With DFT-r2SCAN, we obtain for ScTi4Zn5 (P4/mmm) a unit-cell volume (Z = 1) of 159.7 Å³. Calculations on WPt2Cu (P4/mmm) with DFT-r2SCAN yield a conventional cell volume (4 atoms) of 57.48 Å³. With DFT-PBEsol, we obtain for Co4SSe2Te (C222) a unit cell volume of 786.5 Å³, a number of atoms in the cell of 48 and a volume per atom of 16.38 Å³. With PET-OMat-S (machine-learned potential), we obtain for FeCr3C4 (Pmmm) a cell volume of 67.09 Å³ and a number of atoms in the cell of 8. Calculations on Ba4ZrO6 (R-3c) with rigid-ion Morse (force field) yield a unit cell volume (hexagonal axes, Z = 6) of 1233 Å³ and a volume per atom of 18.69 Å³. Calculations on ScMg3Pt12 (P4/mmm) with DFT-r2SCAN yield a unit cell volume (Z = 1) of 244.8 Å³. Calculations on SnF4 (C2/c) with r2SCAN+D3(BJ) (remark: doubtful) yield a volume of the conventional unit cell (20 atoms) of 218.5 Å³. Calculations on Sc7Pt2S2 (C2/m) with DFT-r2SCAN yield a volume of the conventional unit cell (Z = 2) of 454.3 Å³. Calculations on B2 RhAl with DFT-PBEsol yield a volume of the conventional unit cell of 26.25 Å³ and a number of formula units Z of 1. With DFT-PBEsol, we obtain for Ba2CeSnO6 (P4/mmm) a unit cell volume of 156.7 Å³ and a number of atoms in the cell of 10. With DFT-r2SCAN, we obtain for Ru2P (Pnma) a unit cell volume (Z = 4) of 157.7 Å³. Calculations on Sn4SbP2 (R-3m) with SevenNet-0 (machine-learned potential) yield a unit cell volume (hexagonal axes) of 534.5 Å³, a number of atoms in the cell of 21 and a volume per atom of 25.45 Å³.